[r2SCAN] AuLa₄ (space group I4/mmm): states at the Fermi level per eV per atom of its element (La 5d) = 0.91, states at the Fermi level per eV per atom of its element (La 4f) = 0.11, states at the Fermi level per eV per atom of its element (Au 5d) = 0.11
[r2SCAN] Al₂Ir₃V (space group P4/mmm): states at the Fermi level per eV per atom of its element (V 3d) = 0.74, states at the Fermi level per eV per atom of its element (Ir 5d) = 0.22, states at the Fermi level per eV per atom of its element (Al 3p) = 0.073
[r2SCAN] Au₂IrLa₈C (space group P1̄): states at the Fermi level per eV per atom of its element (La 5d) = 0.96, states at the Fermi level per eV per atom of its element (La 4f) = 0.093, states at the Fermi level per eV per atom of its element (Ir 5d) = 0.21, states at the Fermi level per eV per atom of its element (Au 5d) = 0.059, states at the Fermi level per eV per atom of its element (C 2p) = 0.18
[r2SCAN] TaMnIr2 (space group I4/mmm): states at the Fermi level per eV per atom of its element (Ta 5d) = 0.32, states at the Fermi level per eV per atom of its element (Mn 3d) = 0.23, states at the Fermi level per eV per atom of its element (Ir 5d) = 0.17
[r2SCAN] Sn₂Rh₅Ge (space group Pbam): states at the Fermi level per eV per atom of its element (Rh 4d) = 1.12, states at the Fermi level per eV per atom of its element (Sn 5s) = 0.085, states at the Fermi level per eV per atom of its element (Sn 5p) = 0.18, states at the Fermi level per eV per atom of its element (Ge 4s) = 0.019, states at the Fermi level per eV per atom of its element (Ge 4p) = 0.24
[r2SCAN] GaRuNi₂Sc₄ (space group R3̄m): states at the Fermi level per eV per atom of its element (Sc 3d) = 0.36, states at the Fermi level per eV per atom of its element (Ni 3d) = 0.58, states at the Fermi level per eV per atom of its element (Ru 4d) = 0.33, states at the Fermi level per eV per atom of its element (Ga 4s) = 0.043, states at the Fermi level per eV per atom of its element (Ga 4p) = 0.40
[r2SCAN] SnAl₂Pt₂RhY₃ (space group Amm2): states at the Fermi level per eV per atom of its element (Y 4d) = 0.93, states at the Fermi level per eV per atom of its element (Rh 4d) = 0.53, states at the Fermi level per eV per atom of its element (Pt 5d) = 0.21, states at the Fermi level per eV per atom of its element (Al 3p) = 0.78, states at the Fermi level per eV per atom of its element (Sn 5s) = 0.030, states at the Fermi level per eV per atom of its element (Sn 5p) = 0.66
[r2SCAN] Sc2Rh3Ge5 (space group Cmc21): states at the Fermi level per eV per atom of its element (Sc 3d) = 0.44, states at the Fermi level per eV per atom of its element (Rh 4d) = 0.35, states at the Fermi level per eV per atom of its element (Ge 4s) = 0.034, states at the Fermi level per eV per atom of its element (Ge 4p) = 0.25
[r2SCAN] Rh5GaSn2 (space group Pbam): states at the Fermi level per eV per atom of its element (Rh 4d) = 0.98, states at the Fermi level per eV per atom of its element (Ga 4s) = 0.017, states at the Fermi level per eV per atom of its element (Ga 4p) = 0.17, states at the Fermi level per eV per atom of its element (Sn 5s) = 0.035, states at the Fermi level per eV per atom of its element (Sn 5p) = 0.084
[r2SCAN] Ca8Mg2Ir (space group C2/m): states at the Fermi level per eV per atom of its element (Ca 3d) = 0.75, states at the Fermi level per eV per atom of its element (Ir 5d) = 0.17
[r2SCAN] PrCoAl4 (space group Pmma): states at the Fermi level per eV per atom of its element (Pr 5d) = 0.51, states at the Fermi level per eV per atom of its element (Co 3d) = 0.40, states at the Fermi level per eV per atom of its element (Al 3p) = 0.097
[r2SCAN] Fe8Si (space group I4/mmm): states at the Fermi level per eV per atom of its element (Fe 3d) = 0.53, states at the Fermi level per eV per atom of its element (Si 3p) = 0.28